DFT results

According to r²SCAN+U, tetragonal Cu3MnO4 [P42/mmc] has a volume of the conventional unit cell of 181.6 Å³ and a number of formula units Z of 2. At the r2SCAN level, trigonal BaLa12Mn3Al4S28 [P3] shows a cell volume (48 atoms) of 1140 Å³ and a volume per atom of 23.75 Å³. According to r2SCAN, monoclinic Pu2Tc2Ge2C [C2/m] has a volume of the conventional unit cell of 254.0 Å³, a number of atoms in the cell of 14 and a volume per atom of 18.14 Å³. At the r2SCAN level, Cs3NaZn2F8 [P-3m1] shows a cell volume of 270.1 Å³, a number of formula units Z of 1 and a volume per atom of 19.29 Å³. At the r2SCAN level, trigonal In4B2P3As3 [P3m1] shows a cell volume V (Z = 1) of 267.0 Å³. According to PBEsol, MgRu4Ga3 [R-3m] has a cell volume V (hexagonal axes, 24 atoms) of 329.4 Å³ and a volume per atom of 13.72 Å³. At the MACE-MPA-0 (machine-learned potential) level, rhombohedral LaLuGa2O6 [R32] shows a cell volume (hexagonal axes) of 347.8 Å³ and a number of formula units Z of 3. According to GFN1-xTB (tight binding), cubic CoNi3Si8 [Pm-3m] has a unit cell volume of 174.2 Å³ and a number of atoms in the cell of 12. According to PET-OMAD-S (machine-learned potential), tetragonal MgCu2PbSe4 [I-4] has a unit cell volume of 388.7 Å³ and a number of atoms in the cell of 16. At the PBE level, trigonal BaSb2O6 [P-31m] shows a cell volume of 146.6 Å³, a number of formula units Z of 1 and a volume per atom of 16.29 Å³. At the r²SCAN+rVV10 level, tetragonal Sr2CaMoO6 [I4/m] shows a unit cell volume (Z = 2) of 272.2 Å³ and a volume per atom of 13.61 Å³. At the PBEsol level, KClF4 [I4/mcm] shows a volume of the conventional unit cell (Z = 4) of 403.8 Å³ and a volume per atom of 16.82 Å³. According to r²SCAN+rVV10, monoclinic GeSeS [P21/c] has a unit cell volume of 1351 Å³ and a number of atoms in the cell of 48. At the r2SCAN level, trigonal GeTiCSn [P3m1] shows a unit cell volume of 74.34 Å³ and a number of formula units Z of 1. According to PBEsol, trigonal AuCuSnBi [P3m1] has a cell volume (Z = 1) of 86.92 Å³. At the r2SCAN level, cubic Ru16AuSi15 [Fm-3m] shows a unit cell volume of 1610 Å³, a number of formula units Z of 4 and a volume per atom of 12.58 Å³.